DFT results

1. alpha-Gd$_2$NCl$_3$: r²SCAN and HSE06 frequency of the highest polar LO mode 579 cm-1